First-principles data

Task: estimate the r²SCAN result for TaBeB [P-6m2].
Answer: net magnetic moment 0.00 μB/formula unit